First-principles data

## 4H-SiC (P63mc), silicon–hydrogen complex (Si_C–H_i)
r2SCAN results
binding energy (positive if they attract) (Si_C(0) + H_i(+1) → Si_C–H_i(+1)): 0.53 eV
binding energy (positive if they attract) (Si_C(0) + H_i(-1) → Si_C–H_i(-1)): 0.28 eV

## cubic BN, carbon–carbon complex (C_N–C_N)
r2SCAN results
binding energy (positive if they attract) (C_N(0) + C_N(+1) → C_N–C_N(+1)): 1.10 eV
binding energy (positive if they attract) (C_N(0) + C_N(0) → C_N–C_N(0)): 1.12 eV
binding energy (positive if they attract) (C_N(-1) + C_N(0) → C_N–C_N(-1)): 0.58 eV
binding energy (positive if they attract) (C_N(-1) + C_N(-1) → C_N–C_N(-2)): -0.81 eV

## cubic BAs (F-43m), Be on B's site next to a vacancy of As
r2SCAN results
remark: Be_B–v_As(-1) can rearrange into a lower defect; Be_B–v_As can rearrange into a lower defect; v_As(0) can rearrange into a lower defect
binding energy (positive if they attract) (Be_B(-1) + v_As(0) → Be_B–v_As(-1)): 1.09 eV

## wurtzite GaN (P63mc), Si on Ga's site next to a vacancy of N
HSE06 results
binding energy (positive if they attract) (Si_Ga(+1) + v_N(+1) → Si_Ga–v_N(+2)): -1.35 eV
binding energy (positive if they attract) (Si_Ga(+1) + v_N(0) → Si_Ga–v_N(+1)): -0.54 eV
binding energy (positive if they attract) (Si_Ga(+1) + v_N(-1) → Si_Ga–v_N(0)): -0.15 eV